DFT results

the Zr-Al-Sn compound Zr4AlSn in I422, tetragonal was studied in DFT (r2SCAN), where its mean atomic volume equals 21.9 Å^3/atom.